Within r²SCAN+rVV10, orthorhombic Ag2SiTe2Se (Cmc21) (remark: has imaginary modes) is found to have a maximum imaginary frequency in the phonon spectrum (given as negative) of -8 cm⁻¹, a highest phonon frequency ω_max of 400 cm⁻¹ and a maximum longitudinal phonon frequency at the Gamma point of 392 cm⁻¹.
Within r²SCAN, Ba8SrB6N12 (Pm-3m) (remark: has imaginary modes) is found to have a maximum imaginary frequency in the phonon spectrum (given as negative) of -14 cm⁻¹, a highest phonon frequency ω_max of 1746 cm⁻¹ and a maximum longitudinal phonon frequency at the Gamma point of 1726 cm⁻¹.
Within r²SCAN, tetragonal SrAgSF (P4/nmm) (remark: has imaginary modes) is found to have a maximum imaginary frequency in the phonon spectrum (given as negative) of -9 cm⁻¹, a highest phonon frequency ω_max of 380 cm⁻¹ and a maximum longitudinal phonon frequency at the Gamma point of 380 cm⁻¹.
1T-TaS2 was studied in r²SCAN+rVV10 (remark: has imaginary modes), where its maximum imaginary frequency in the phonon spectrum (given as negative) equals -32 cm⁻¹ and its highest phonon frequency ω_max equals 387 cm⁻¹.
Within r²SCAN+rVV10, rhombohedral BiAsSe3 (R3m) (remark: has imaginary modes) is found to have a maximum imaginary frequency in the phonon spectrum (given as negative) of -46 cm⁻¹, a highest phonon frequency ω_max of 222 cm⁻¹ and a maximum longitudinal phonon frequency at the Gamma point of 221 cm⁻¹.
tetragonal Sr3Sn2O7 (I4/mmm) was studied in r²SCAN (remark: has imaginary modes), where its maximum imaginary frequency in the phonon spectrum (given as negative) equals -128 cm⁻¹, its highest phonon frequency ω_max equals 814 cm⁻¹ and its maximum longitudinal phonon frequency at the Gamma point equals 778 cm⁻¹.